Calculated properties

Ba₃As₂S₆ in R3c was studied in r2SCAN, over all directions, where its electron effective mass equals 2.19 mₑ. SrAlSb₂ in C2/c was studied in r2SCAN+rVV10, where its electron effective mass equals 0.36 mₑ. BeZn₄SSe₄ in R3m was studied in LDA, where its electron effective mass equals 0.13 mₑ. Within r2SCAN, K₂FeIO₆ in Fm-3m is found to have an electron effective mass of 0.73 mₑ. SrMgZnF₆ in P312 was studied in PBEsol, where its electron effective mass equals 0.54 mₑ. Within r2SCAN+U, CrTaO4 in P21/c is found to have an electron effective mass of 0.85 mₑ. Bi₂CdZrO₆ in R3 was studied in r2SCAN, where its electron effective mass equals 0.87 mₑ. Within r2SCAN+U+rVV10, FeF3 in C2/m is found to have an electron effective mass of 46.00 mₑ. Hg₃PI₃ in Pm was studied in r2SCAN+rVV10, where its electron effective mass equals 0.15 mₑ. Within BEEF-vdW, MgCd₄Se₅ in I-4m2 is found to have an electron effective mass of 0.09 mₑ. Within HSE06, Mg₂Cd₂Zn₂Te₅Se in C2 is found to have an electron effective mass of 0.14 mₑ. Within rSCAN, BaAu₂O₂ in I4₁/amd is found to have an electron effective mass of 0.34 mₑ. Er₂Te₄SO₁₄ in P-1 was studied in r2SCAN, where its electron effective mass equals 2.50 mₑ. aluminium arsenate (AlAsO₄) in C222₁ was studied in HSE06, where its electron effective mass equals 0.53 mₑ. Within r2SCAN+rVV10, CdHg3Zn4S8 in P3m1 is found to have an electron effective mass of 0.12 mₑ. Within r2SCAN, Mg₅ZnN₄ in Pmmn is found to have an electron effective mass of 0.19 mₑ. RaPbTeO₆ in P312 was studied in GAM, where its electron effective mass equals 0.39 mₑ. Ba₃SrPb₂O₈ in Amm2 was studied in PBEsol, where its electron effective mass equals 0.42 mₑ. Within r2SCAN, CeV₂O₆(IO₃) in Pbcm is found to have an electron effective mass of 22.00 mₑ. Within PBEsol, Ba3Sr5Ge16 in Pm is found to have an electron effective mass of 0.25 mₑ. Within r2SCAN+rVV10, Cs₂TaCl₄F₂ in C2/m is found to have an electron effective mass of 18.00 mₑ. Within r2SCAN+U+rVV10, K₂MoBr₆ in I4/m is found to have an electron effective mass of 4.30 mₑ. Within r2SCAN, RbNaPtH₆ in P312 is found to have an electron effective mass of 0.97 mₑ. C₃H₆LiO₇P in P-1 was studied in r2SCAN+rVV10, where its electron effective mass equals 3.40 mₑ.